Calculated properties

## CuHgPaTe3 in P21/m
r2SCAN+rVV10 results
E(VB) − E(VB−1): 0.03 eV

## WSnO4 in Pnna, biaxially strained by +1.5% in the (001) plane, cell otherwise fixed
HSE06 results
remark: doubtful: two programs disagree under PBEsol
calculated energy band gap: 2.58 eV
experiment: unstrained WSnO4 (α, Pnna): band gap 1.7 eV (approximate)

## ordered InSb0.125As0.875 in F-43m
HSE06+D3 results
magnetization M: 0.00 μB/atom

## C24H22Cl2CoN6O2 in P-1
r2SCAN+rVV10 results
mean Bader charge on cobalt atoms: 1.30 e
mean Bader charge on carbon atoms: 0.32 e
mean Bader charge on oxygen atoms: -1.23 e
mean Bader charge on nitrogen atoms: -1.32 e
mean Bader charge on hydrogen atoms: 0.13 e
mean Bader charge on chlorine atoms: -0.72 e

## TlMnPuCl6 in P-31c
r2SCAN+U results
modulus of the Mn atomic spin moment with SO coupling: 4.50 Bohr magnetons
modulus of the Pu atomic spin moment with SO coupling: 4.56 Bohr magnetons

## ScMg2Pd2 in C2/m
r2SCAN results
shortest Mg–Pd bond length: 2.71 angstrom
shortest Sc–Pd bond length: 2.78 angstrom

## KMn2S2 in I4/mmm
LDA results
remark: doubtful
D(E) averaged from about 0.2 eV below to about 0.2 eV above E_F: 0.595 states/eV per atom
near-E_F spin polarization: 26.34 %

## Ba4SrAu2S7O in Cm
r2SCAN results
calculated minimum direct energy gap: 0.483 eV

## V2O5 in P21/c
r2SCAN+rVV10 results
mean Bader charge on vanadium atoms: 2.32 e
mean Bader charge on oxygen atoms: -0.93 e

## ordered SrMg0.5Zn0.5 in P4/mmm
LDA results
D(E) averaged from about 0.2 eV below to about 0.2 eV above E_F: 0.768 states/eV per atom
average Fermi velocity: 4.198 10⁵ m/s

## ordered MgS0.5Te0.5 in P3m1
CAM-B3LYP results
calculated minimum direct energy gap: 5.068 eV

## Ti3Sn in I4/mmm
r2SCAN results
Ti 3d PDOS at E_F (states/eV/Ti atom): 0.74
Sn 5s PDOS at E_F (states/eV/Sn atom): 0.006
Sn 5p PDOS at E_F (states/eV/Sn atom): 0.17